According to r²SCAN, a nearest-neighbor Mg(Al)–Ga(Al) pair in theta-aluminium oxide has a ΔE relative to the closest pair (lowest found, q = -1, d = 4.31 Å) of -0.01 eV.